Computed values

1. ZnInAsTe [R3m], temperature: 300: Boltzmann equation in r2SCAN+rVV10 r²SCAN+rVV10 κl,avg at T = 300 K 12.4 W m-1 K-1, smallest principal value of the lattice thermal conductivity tensor at 300 K from the Boltzmann transport equation with r²SCAN 10.93 W m-1 K-1, ratio of maximum to minimum directional lattice thermal conductivity at 300 K from the Boltzmann transport equation with the r2SCAN functional 1.20, average phonon broadening relative to mode frequency at 300 K from the BTE with the r2SCAN functional 1.56 %, coherence fraction κC/(κP + κC) at 300 K from r2SCAN BTE calculations 0.56 %
2. orthorhombic Cs₃TaTe₄ [Pnma], temperature: 300: Boltzmann equation in r2SCAN+rVV10 r²SCAN+rVV10 κl,avg at T = 300 K 0.17 W m-1 K-1, smallest principal value of the lattice thermal conductivity tensor at 300 K from the Boltzmann transport equation with r²SCAN 0.15 W m-1 K-1, ratio of maximum to minimum directional lattice thermal conductivity at 300 K from the Boltzmann transport equation with the r2SCAN functional 1.16, average phonon broadening relative to mode frequency at 300 K from the BTE with the r2SCAN functional 7.20 %, coherence fraction κC/(κP + κC) at 300 K from r2SCAN BTE calculations 60.00 %